Calculated properties

Ca4PtSn3 (space group Pmm2)
functional: r2SCAN
L*: 73
a* value: -2
b* coordinate in CIELAB colour space: 6
C* value in CIELAB color space: 6

Ruddlesden–Popper O<sub>10</sub>Sr<sub>4</sub>V<sub>3</sub>(001) slab, O termination above Sr
functional: r2SCAN
shift of the outer O atoms toward the vacuum, relative to the slab midplane: -0.03 Å

Ga<sub>3</sub>PtSc<sub>4</sub> (space group P4/mmm)
functional: r2SCAN
per-atom electron population of the occupied Sc(3d) states: 1.9
band center ε_3d − E<sub>F</sub> of occupied Sc states: -2.31 eV
per-atom electron population of the occupied Pt(5d) states: 9.0
band center ε_5d − E<sub>F</sub> of occupied Pt states: -3.92 eV
per-atom electron population of the occupied Ga(4s) states: 1.2
band center ε_4s − E<sub>F</sub> of occupied Ga states: -6.79 eV

BaBr<sub>2</sub>F<sub>8</sub> (space group I-4)
functional: r2SCAN shifted to the HSE06 gap
RI (long-wavelength limit): 1.67
clamped-ion dielectric permittivity ε(∞): 2.80
n at 589 nm: 1.70
Δn(λ → ∞): 0.167
Δn(589 nm): 0.180
V<sub>d</sub>: 35